Calculated properties

K2CoO3 [Cmcm]
functional: hybrid DFT (HSE06)
maximum absolute site-projected moment within Co spheres: 2.12 Bohr magnetons
maximum absolute site-projected moment within O spheres: 0.50 Bohr magnetons

BaSr2FeO5 [Immm]
functional: hybrid DFT (HSE06)
maximum absolute site-projected moment within Fe spheres: 3.57 Bohr magnetons

ZnVMoO4 [C2/c]
functional: hybrid DFT (HSE06)
maximum absolute site-projected moment within Mo spheres: 1.61 Bohr magnetons
maximum absolute site-projected moment within V spheres: 1.54 Bohr magnetons

Lu3Ni5O12 [Ia-3d]
functional: hybrid DFT (HSE06)
maximum absolute site-projected moment within Ni spheres: 1.96 Bohr magnetons
maximum absolute site-projected moment within O spheres: 0.18 Bohr magnetons

Ac2FeSnO6 [P21/c]
functional: hybrid DFT (HSE06)
maximum absolute site-projected moment within Fe spheres: 3.44 Bohr magnetons

K2VCl4F2 [C2/m]
functional: hybrid DFT (HSE06)
maximum absolute site-projected moment within V spheres: 0.76 Bohr magnetons

vacancy-ordered double perovskite Cs2CrI6
functional: hybrid DFT (HSE06)
maximum absolute site-projected moment within Cr spheres: 3.17 Bohr magnetons

tetratitanium heptoxide [C2/m]
functional: hybrid DFT (HSE06)
maximum absolute site-projected moment within Ti spheres: 0.71 Bohr magnetons

HgMnTeO6 [P312]
functional: hybrid DFT (HSE06)
maximum absolute site-projected moment within Mn spheres: 2.64 Bohr magnetons

FeVO4·H2O [P-1]
functional: hybrid DFT (HSE06)
maximum absolute site-projected moment within Fe spheres: 4.03 Bohr magnetons

MgMn3O7 [R-3]
functional: hybrid DFT (HSE06)
maximum absolute site-projected moment within Mn spheres: 2.62 Bohr magnetons

Ca2Ir3O9 [Im-3]
functional: hybrid DFT (HSE06)
maximum absolute site-projected moment within Ir spheres: 0.69 Bohr magnetons
maximum absolute site-projected moment within O spheres: 0.32 Bohr magnetons

K2AgSn3S8 [R3m]
functional: hybrid DFT (HSE06)
maximum absolute site-projected moment within Ag spheres: 0.23 Bohr magnetons
maximum absolute site-projected moment within S spheres: 0.12 Bohr magnetons

TlCeBr6 [R-3]
functional: hybrid DFT (HSE06)
maximum absolute site-projected moment within Ce spheres: 0.95 Bohr magnetons

GaCrTaO6 [P42nm]
functional: hybrid DFT (HSE06)
maximum absolute site-projected moment within Cr spheres: 1.73 Bohr magnetons

BaFeCr2O8 [C2/m]
functional: hybrid DFT (HSE06)
maximum absolute site-projected moment within Fe spheres: 3.52 Bohr magnetons